First-principles data

r2SCAN meta-GGA gives Na₆CoO₄ (P6₃mc) a total magnetic moment per atom of 0.0 μB per atom.